Computed values

r²SCAN+rVV10 run on monoclinic Br6K3Ru (P2_1/c) finished: net magnetic moment = 0.00 μB/atom
DFT (r2SCAN) run on Ba3Cu2RuO9 (P-3m1) finished: net magnetic moment = 0.12 μB/atom
OFR2 run on rhombohedral DyKO2 (R-3m) finished: net magnetic moment = 1.25 μB/atom
DFT (r2SCAN) run on rhombohedral PbS2Sn (R-3m) finished: net magnetic moment = 0.00 μB/atom
DFT (r2SCAN) run on orthorhombic CS5SrZr3 (Cmcm) finished: net magnetic moment = 0.00 μB/atom
DFT (r2SCAN) run on monoclinic GaO4Ru (P2_1/c) finished: net magnetic moment = 0.00 μB/atom
DFT (r2SCAN) run on Sc6Al2N (Fm-3m) finished: net magnetic moment = 0.09 μB/atom
DFT (LDA) run on tetragonal Cu2Si2U (I4/mmm), (100) surface, 7.8 Å film finished: net magnetic moment = 0.49 μB/atom